First-principles data

[HSE06+D3] LiHgCdInS4 (P-1): net magnetic moment = 0.00 μB/atom
[r²SCAN] Ag6Al5 (P-1, No. 2): mean Bader charge (Ag) = -0.69 e, mean Bader charge (Al) = 0.83 e